## cubic BaO3Ti (Pm-3m, no. 221), uniaxial strain ∥ [001]: -2%
LDA results
strain energy per atom: 4.811 meV per atom
uniaxial normal stress (compression negative): -6.206 GPa

## C (R-3m), -2% biaxial strain in the (0001) plane
LDA results
strain energy per atom: 29.30 meV per atom
average in-plane stress (σxx + σyy)/2 (tensile > 0): -27.87 GPa

## zinc-blende ZnS (F-43m), -3% biaxial strain in the (001) plane
GGA-PBE results
strain energy per atom: 10.66 meV per atom
average in-plane stress (σxx + σyy)/2 (tensile > 0): -2.888 GPa

## Mg3Sb2 (P-3m1), +2% uniaxial strain along [11-20]
r²SCAN results
strain energy per atom: 1.577 meV per atom
uniaxial normal stress (compression negative): 0.959 GPa